Simulation summary

[r2SCAN] Zr2Ta3Fe (R-3m): maximum spin moment within an atomic sphere = 1.58 μB
[r²SCAN+U] Ca2CoNbO6 (P21/m, #11): maximum spin moment within an atomic sphere = 2.97 μB, stabilization energy of the best altermagnetic state over the best competing magnetic state = -12 meV per magnetic atom
[r2SCAN] IrV2S4 (C2/m, #12): maximum spin moment within an atomic sphere = 1.73 μB
[r²SCAN+U] Li2Mg2MnFe(PO4)4 (P1): maximum spin moment within an atomic sphere = 4.00 μB
[r2SCAN] Mn2NiZn (P4mm, #99): maximum spin moment within an atomic sphere = 3.67 μB
[r2SCAN] Ti3MnN (Cmcm, #63): maximum spin moment within an atomic sphere = 3.45 μB
[r2SCAN] SrY2Ga2 (P4/mbm, #127): maximum spin moment within an atomic sphere = 0.15 μB
[r²SCAN+U+rVV10] RbPbMnCl5 (C2/c, #15): maximum spin moment within an atomic sphere = 4.34 μB
[r2SCAN] VMnSi (P-62m, #189): maximum spin moment within an atomic sphere = 2.54 μB
[r2SCAN] ScCrRh2 (P4/mmm, #123): maximum spin moment within an atomic sphere = 3.28 μB
[r2SCAN] NbCo6Ga5 (Cmmm, #65): maximum spin moment within an atomic sphere = 1.00 μB
[r2SCAN] LaMnRuAs2 (I-4m2): maximum spin moment within an atomic sphere = 3.55 μB